First-principles data

| compound | space group | functional | result |
|---|---|---|---|
| Co2F7 | P-1 | r²SCAN+U | conventional cell volume 222.1 Å³; number of atoms in the cell 18 |
| ZnAg2Sn | No. 225 | SevenNet-l3i5 (machine-learned potential) | unit cell volume 311.5 Å³; number of atoms in the cell 16 |